Calculated properties

formula; theory; remark; vibrational thermal conductivity at 300 K [W/(m K)]
Fe-Si-B metallic glass (20 at.% Si and 16 at.% B, balance Fe); r²SCAN; "a learned potential made the glass; this method failed its lab check"; 0.84
Fe-Zr-P metallic glass (20 at.% Zr and 18 at.% P, balance Fe); r²SCAN; "a learned potential made the glass; this method failed its lab check"; 0.67